Calculated properties

r²SCAN run on Mg2Co3CrS8 (space group R-3m), at 600 K finished: κ_lat = 9.2 W/(m K), lattice thermal conductivity κl in the absence of isotopic disorder = 9.2 W/(m K), lattice contribution to the thermal conductivity with 100 nm grains = 5.5 W/(m K), lattice thermal diffusivity = 4.0 mm²/s, volumetric heat capacity at constant volume = 2.32 MJ/(m³ K), Cv-weighted anharmonic phonon linewidth as % of frequency = 1.1